Calculated properties

formula & space group & theory & remark & result \\
\hline
KAg2In3 & P6/mmm & r2SCAN meta-GGA & - & unit cell volume (6 atoms) 152.2 Å³ \\
HfZrTi2Ni4Ge4 & Pm & PET-MAD-S 1.6 (machine-learned potential) & - & volume of the unit cell 189.0 Å³; number of formula units Z 1; volume per atom 15.75 Å³ \\
Cd3Hg2Se5 & Imm2 & HSE06 hybrid DFT & - & unit cell volume 584.9 Å³; number of formula units Z 2; volume per atom 29.24 Å³ \\
LiSbO2 & P4mm & rev-vdW-DF2 & - & cell volume 58.44 Å³; number of atoms in the cell 4 \\
FeVO3 & C2/m & r2SCAN meta-GGA & - & unit cell volume 203.8 Å³; number of atoms in the cell 20 \\
AgBiP2Se6 & R-3 & PBE0 & - & unit cell volume (hexagonal axes, 60 atoms) 1743 Å³ \\
STO & Imma & r2SCAN meta-GGA & - & unit cell volume (Z = 4) 238.4 Å³; volume per atom 11.92 Å³ \\
chalcopyrite zinc silicon arsenide & - & PET-OMat-S (machine-learned potential) & - & unit cell volume 355.9 Å³; number of atoms in the cell 16 \\
TiRhAg2 & I4/mmm & PET-OMat-S (machine-learned potential) & - & volume of the conventional unit cell (Z = 2) 127.9 Å³; volume per atom 15.98 Å³ \\
Y12MgCu6 & Im-3 & r2SCAN meta-GGA & - & unit cell volume (38 atoms) 977.4 Å³ \\
Si4BC4P & R3m & r2SCAN+rVV10 & - & conventional cell volume (hexagonal axes, 30 atoms) 317.1 Å³ \\
KEuPd2F8 & I422 & r2SCAN meta-GGA & - & cell volume V 355.9 Å³; number of formula units Z 2; volume per atom 14.83 Å³ \\
PbP & P-3m1 & BEEF-vdW & doubtful: it relaxed to a cell whose proportions differ from the given one's by over 8% & unit-cell volume (Z = 2) 108.5 Å³; volume per atom 27.12 Å³ \\
potassium hexachlorotantalate(IV) & Fm-3m & PET-OMat-S (machine-learned potential) & - & cell volume V 1035 Å³; number of atoms in the cell 36; volume per atom 28.75 Å³ \\
Ag2ZnSnTe4 & I-4 & PET-OMat-S (machine-learned potential) & - & conventional cell volume (16 atoms) 530.2 Å³ \\
Zn2TaN3 & C2/m & DFT (PBEsol) & - & cell volume V 247.7 Å³; number of atoms in the cell 24 \\
NiAu5In4 & C2/m & r2SCAN+rVV10 & - & conventional cell volume 400.3 Å³; number of formula units Z 2 \\
Y3Pd & Pnma & r2SCAN meta-GGA & - & unit cell volume 452.5 Å³; number of formula units Z 4; volume per atom 28.28 Å³ \\
CrMoC & Ima2 & DFT (PBEsol) & - & unit-cell volume (Z = 4) 122.5 Å³ \\
Mg3Sb & Pm-3m & rSCAN & - & unit cell volume 89.53 Å³; number of formula units Z 1 \\
ThTaN3 & Pnma & r2SCAN+rVV10 & - & unit-cell volume 260.2 Å³; number of atoms in the cell 20; volume per atom 13.01 Å³ \\
ThCoP & I41md & r2SCAN meta-GGA & - & unit cell volume 216.2 Å³; number of formula units Z 4; volume per atom 18.02 Å³ \\
HfNbO4 & P-4m2 & BLYP & - & unit cell volume 68.99 Å³; number of atoms in the cell 6 \\
MgPtF6 & R-3 & HSE06 hybrid DFT & - & unit cell volume (hexagonal axes) 313.0 Å³; number of formula units Z 3 \\